DFT results

formula	symmetry	case	experiment	functional	remark	CBM effective mass [m0]
4H-zinc monosulfide	-	[0001], [1$\bar{1}$00] shear strain component = +5.4%	unstrained ZnS (phase not stated): electron mass 0.28 m_e (300 K)	DFT (r2SCAN)	-	0.20
W$_2$SeS$_2$Te	Cm, monoclinic	-	-	r2SCAN+rVV10	-	0.43
Rb3Ag2CaF9	P-3m1	-	-	DFT (r2SCAN)	-	4.20
Rb$_2$AgNbO$_4$	I$\bar{4}$, tetragonal	-	-	DFT (PBEsol)	-	0.69
Mg$_4$TeSe$_3$	P6$_3$mc, hexagonal	-	-	PBEsol+D3	-	0.18
BaAgScSeS$_2$	Cmcm, orthorhombic	-	-	DFT (r2SCAN)	-	1.00
BaCrOsO$_6$	P312, trigonal	-	-	DFT (r2SCAN)	-	0.95
MgMo2O2(PO4)2	P1	-	-	r2SCAN+U	-	1.20
C$_3$H$_5$BrN$_2$O	P2$_1$/c, monoclinic	-	-	r2SCAN+rVV10	-	2.00
Rb$_3$HCl$_2$	P$\bar{3}$m1, trigonal	-	-	r2SCAN+rVV10	-	0.49
indium orthophosphate (InPO$_4$)	I$\bar{4}$, tetragonal	-	-	WC	-	0.84
Al$_6$Te$_2$Se$_3$S	P3m1, trigonal	+2% biaxial strain in (0001), no Poisson relaxation	-	PBEsol+D3	-	0.45
K$_2$Sb$_2$SSe$_3$	P1, triclinic	pressure: 4 GPa	-	DFT (r2SCAN)	doubtful	0.30
Na$_2$GeBrCl$_3$	Amm2, orthorhombic	-	-	revTPSS	-	0.63
Cs$_3$Ce$_2$TbS$_6$	C2/m, monoclinic	-	-	r2SCAN+rVV10	-	0.60
C$_{13}$H$_{15}$N$_3$O$_2$	P2$_1$/m, monoclinic	-	-	r2SCAN+rVV10	-	5.10
Hf$_2$H$_4$Se$_3$S	Cm, monoclinic	-	-	r2SCAN+D3(BJ)-ATM	doubtful	0.55
CoSc$_2$SnO$_6$	R3, rhombohedral	-	-	r2SCAN+U	-	0.60
PrPmO$_2$(O$_2$)	Cm, monoclinic	-	-	DFT (r2SCAN)	-	0.93
YCu2ScTe4	P2/m	-	-	r2SCAN+rVV10	-	0.37
MgHg$_4$S$_5$	R3m, rhombohedral	-	-	r2SCAN+rVV10	doubtful: the gap is so narrow that the bands may be inverted	0.04
lanthanum copper oxysulfide (LaCuOS)	P4/nmm, tetragonal	fixed LaCuOSe cell	-	DFT-LDA	-	0.30
Li$_4$SrAs$_2$	R$\bar{3}$m, rhombohedral	-	-	BEEF-vdW	-	0.40
C$_{10}$H$_{18}$P$_2$Sn	C2/c, monoclinic	-	-	r2SCAN+rVV10	-	0.73
ammineite (Cu(NH$_3$)$_2$Cl$_2$)	-	-	-	r2SCAN+rVV10	-	5.30
C$_{13}$H$_{13}$N$_3$O$_2$	P2$_1$, monoclinic	-	-	r2SCAN+rVV10	-	4.70
Na3IrH6	Pnma	-	-	DFT (r2SCAN)	-	0.64
CaSnCl$_6$	C2/m, monoclinic	-	-	r2SCAN+rVV10	-	0.74
C$_{15}$H$_{14}$O$_2$	P$\bar{1}$, triclinic	-	-	r2SCAN+rVV10	-	4.40
CeRhTe	F$\bar{4}$3m, cubic	-	-	DFT (r2SCAN)	-	0.83
vanadium(IV) fluoride (VF$_4$)	Pmna, orthorhombic	-	-	r2SCAN+U+rVV10	-	24.00
Li$_3$FeAl$_2$O$_6$	C2/m, monoclinic	-	-	r2SCAN+U	-	8.50